[DFT (PBEsol)] SnZnCu2STe3 (space group P1, #1): cell volume = 205.0 Å³, number of atoms in the cell = 8